DFT results

We ran r2SCAN meta-GGA on MoIr5Pt2 (R-3m, no. 166) and found that its unit cell volume (hexagonal axes) is 1400 Å³ and its number of atoms in the cell is 96.
We ran DFT (PBEsol) on Rh5SnSi2 (I4/mcm, no. 140) and found that its unit cell volume (32 atoms) is 451.8 Å³.
We ran r2SCAN meta-GGA on Rb4Ir4Pt4Ge3SiAs4 (P4mm, no. 99) and found that its unit cell volume is 465.0 Å³, its number of atoms in the cell is 20 and its volume per atom is 23.25 Å³.
When TiSi (Cmmm, no. 65) is calculated with DFT (PBE), the unit cell volume is 58.52 Å³ and the number of formula units Z is 2.
We ran optB88-vdW on Pt4SiGe3 (Pm, no. 6) and found that its unit cell volume is 135.2 Å³ and its number of atoms in the cell is 8.
We ran PET-OMat-S (machine-learned potential) on Ni9GeSb2 (P4/mmm) and found that its unit cell volume (12 atoms) is 148.6 Å³.
We ran HSE06 hybrid DFT on KAg2PSe4 (I-42m) and found that its unit cell volume is 426.7 Å³, its number of formula units Z is 2 and its volume per atom is 26.67 Å³.
We ran optB88-vdW on HfZr3C2N2 (Cmmm, no. 65) and found that its unit cell volume (16 atoms) is 198.5 Å³.
When Fe8Ga (I4/mmm) is calculated with r2SCAN+rVV10, the unit cell volume is 212.8 Å³ and the number of formula units Z is 2.
When TiPd2O6 (P-31m) is calculated with SevenNet-0 (machine-learned potential), the unit cell volume (9 atoms) is 98.29 Å³.
We ran DFT (PBEsol) on GdCu (Pm-3m) and found that its unit cell volume is 40.98 Å³, its number of formula units Z is 1 and its volume per atom is 20.49 Å³.
When Mg4Cu3Zn11 (C2/m, no. 12) is calculated with r2SCAN meta-GGA, the unit cell volume (Z = 2) is 535.3 Å³.
We ran DFT (PBE) on NaCu2P2 (I4/mmm, no. 139) and found that its unit cell volume is 153.4 Å³ and its number of atoms in the cell is 10.
We ran r2SCAN meta-GGA on KCd4P3 (P4/mmm, no. 123) and found that its unit cell volume (Z = 1) is 199.8 Å³.
We ran DFT (PBEsol) on Cs2La2TeSe3 (P3m1, no. 156) and found that its unit cell volume is 291.1 Å³ and its number of atoms in the cell is 8.
We ran DFT (PBE) on Sr(OCN)2 (Fdd2, no. 43) and found that its unit cell volume (Z = 8) is 861.3 Å³.
We ran HSE06 hybrid DFT on TaPdS2 (R-3m) and found that its unit cell volume (hexagonal axes) is 212.7 Å³ and its number of atoms in the cell is 12.
When Ni3Mo4O15 (P-1, no. 2) is calculated with r2SCAN+U+rVV10, the unit cell volume (Z = 2) is 512.6 Å³.
When TiNbVN3 (Imm2, no. 44) is calculated with DFT (PBEsol), the unit cell volume is 113.6 Å³ and the number of atoms in the cell is 12.
We ran MACE-MPA-0 (machine-learned potential) on LaNiZn2 (Cmmm, no. 65) and found that its unit cell volume is 319.6 Å³ and its number of formula units Z is 4.
When CdZn2SSe2 (P3m1, no. 156) is calculated with SevenNet-0 (machine-learned potential), the unit cell volume (Z = 1) is 146.6 Å³ and the volume per atom is 24.44 Å³.
We ran MS1 on ZrSb2 (P4/nmm, no. 129) and found that its unit cell volume is 145.1 Å³ and its number of formula units Z is 2.
We ran r2SCAN meta-GGA on LiPS (P21/m, no. 11) and found that its unit cell volume is 113.4 Å³ and its number of formula units Z is 2.
We ran HSE06 hybrid DFT on SnCSi (Imm2, no. 44) and found that its unit cell volume is 203.7 Å³, its number of formula units Z is 4 and its volume per atom is 16.97 Å³.
We ran r2SCAN+rVV10 on Bi2AuF12 (P-1, no. 2) and found that its unit cell volume (Z = 1) is 216.6 Å³.
We ran r2SCAN meta-GGA on CeCo2B2C (I4/mmm, no. 139) and found that its unit cell volume is 130.1 Å³ and its number of atoms in the cell is 12.
We ran DFT (PBEsol) on Nb2Se5 (Pbam, no. 55) and found that its unit cell volume (14 atoms) is 395.1 Å³ and its volume per atom is 28.22 Å³.
When Ce2RuZn4 (P4/nmm, no. 129) is calculated with DFT (PBE), the unit cell volume (Z = 2) is 268.5 Å³.
When Sr3VN3 (P63/m, no. 176) is calculated with r2SCAN meta-GGA, the unit cell volume (14 atoms) is 276.1 Å³.
We ran r2SCAN+rVV10 on Ta2BCl2 (P-3m1) and found that its unit cell volume (5 atoms) is 85.65 Å³ and its volume per atom is 17.13 Å³.
When AlNbSe2Te2 (P-6m2, no. 187) is calculated with rev-vdW-DF2, the unit cell volume (Z = 1) is 143.5 Å³.
When SrHfGe2O6 (F-43m) is calculated with DFT (PBEsol), the unit cell volume is 480.3 Å³ and the number of atoms in the cell is 40.